First-principles data

AsSF (P2$_{1}$/m), F interstitial, in the growth that favours it most
functional: r2SCAN+rVV10 with HSE06 band edges
formation energy in the +1 charge state with the Fermi level at the valence band maximum: 0.45 eV
formation energy in the 0 charge state with the Fermi level at the valence band maximum: 1.37 eV
formation energy in the -1 charge state with the Fermi level at the valence band maximum: 2.50 eV

Ca4Co3Ir3Pb2 (R-3m)
functional: DFT (PBEsol)
magnetic moment: 0.3 μB/atom

Sr$_{5}$InAl$_{2}$ (I4/mcm)
functional: r2SCAN meta-GGA
electric field gradient V$_{zz}$ at Al: -2.65 ×10²¹ V/m²
(V$_{xx}$ − V$_{yy}$)/V$_{zz}$ at the Al site: 0.01
magnitude of the Al quadrupole coupling constant: 9.40 MHz
Al NQR frequency ν$_{NQR}$ (highest line): 2.82 MHz

C$_{4}$H$_{6}$ClCuN$_{10}$ (P2/c), electrons
functional: r2SCAN+SOC
remark: The undoped crystal's own electrons and holes change the coefficient by 10 μV/K or more up to 10¹⁸ per cm³ at 300 K, up to 10²⁰ at 600 K and up to 10²¹ at 900 K, and the second set's often at heavier doping and lower temperature too. Those values, of which some even have their sign reversed, hang on the gap, and on giving electrons and holes the same relaxation time. r2SCAN usually makes a gap too narrow. HSE06 gives these bands a gap of 1.34 eV; The electrons are so heavy that they may hop rather than move in bands, which the calculation assumes
thermoelectric power (TEP) at 900 K with doping of 1e+18 per cubic centimetre: 177 μV K⁻¹
thermoelectric power (TEP) at 900 K with doping of 1e+19 per cubic centimetre: 171 μV K⁻¹
thermoelectric power (TEP) at 900 K with doping of 1e+20 per cubic centimetre: 96 μV K⁻¹
thermoelectric power (TEP) at 900 K with doping of 1e+21 per cubic centimetre: -121 μV K⁻¹

Fe4Co3Rh (P4/mmm)
functional: r2SCAN meta-GGA
remark: metallic, and in good metals electrons carry most of the heat
Pugh's ratio B/G: 1.92
P-wave velocity V$_{P}$: 6.23 km s⁻¹
shear sound velocity: 3.46 km s⁻¹
Debye sound velocity v$_{D}$: 3.85 km s⁻¹
Θ$_{D}$: 501 K
κ$_{ph}$,min: 1.4 W/(m K)

Sc$_{4}$SnC$_{2}$Bi (P-6m2)
functional: r2SCAN meta-GGA
abs. cross section per particle volume (small sphere in water, 400–700 nm): 17 μm²/μm³
abs. cross section per particle volume (small sphere in water, 700–1350 nm): 5.2 μm²/μm³

corundum-type Mg4Ta2O9 (P-3c1), on the r2SCAN structure
functional: HISS
computed minimum direct band gap: 6.85 eV

MgSnF$_{6}$ (Fm-3m)
functional: r2SCAN meta-GGA
lowest zone-centre optic mode frequency (negative when imaginary): -49.97 cm-1
mean clamped-ion dielectric constant: 1.881
n$_{avg}$ (long-wavelength limit, mean over directions): 1.371
linear birefringence (e-ray index minus o-ray index): 0.000

Sr$_{2}$Re$_{6}$S$_{11}$ (R-3c)
functional: r2SCAN meta-GGA
√⟨u²⟩ per Cartesian component for Sr at 0 K: 0.051 angstrom
√⟨u²⟩ per Cartesian component for Re at 0 K: 0.026 angstrom
√⟨u²⟩ per Cartesian component for S at 0 K: 0.048 angstrom

Sr$_{2}$Pd$_{6}$P (C2/m)
functional: r2SCAN meta-GGA
Drude plasma frequency: 3.68 eV
√⟨v_F²⟩: 4.54 ×10⁵ m/s
ρλ: 18.3 ×10⁻¹⁶ Ω m²
smallest principal plasma frequency: 3.15 eV
maximum plasma frequency: 4.54 eV
best-axis ρλ: 12.7 ×10⁻¹⁶ Ω m²

CaTaNi$_{10}$ (Pmmm)
functional: r2SCAN meta-GGA
Ca-3d N(E$_{F}$) per eV per Ca atom: 0.17
Ta-5d N(E$_{F}$) per eV per Ta atom: 0.71
Ni-3d N(E$_{F}$) per eV per Ni atom: 0.72

K$_{2}$Li$_{2}$SeTe (P4mm)
functional: DFT (PBEsol)
lowest zone-centre optic mode frequency (negative when imaginary): 79.40 cm-1
mean phonon thermal conductivity κ$_{ph}$ at a temperature of 300 K: 1.969 W/(m K)
in-plane (⊥ c) lattice thermal conductivity at 300 K: 2.361 W/(m K)
lattice thermal conductivity parallel to c (300 K): 1.184 W/(m K)
Tr(κ$_{L}$)/3 at 300 K with zero isotopic mass variance: 2.014 W/(m K)
mean clamped-ion dielectric constant: 4.387